First-principles data

compound  symmetry  theory  result
RbAgSeTe2  C2/c  r2SCAN  unit cell volume 666.9 Å³; number of formula units Z 4; volume per atom 33.34 Å³
rhombohedral Ir₄As₄TeSe₃  R3  vdW-DF2  unit cell volume (hexagonal axes) 752.1 Å³; number of formula units Z 3
orthorhombic CrCo₂  Immm  PET-OMat-S (machine-learned potential)  unit cell volume (Z = 2) 64.04 Å³; volume per atom 10.67 Å³
delafossite silver indium oxide  -  r2SCAN  unit cell volume (hexagonal axes, 12 atoms) 177.0 Å³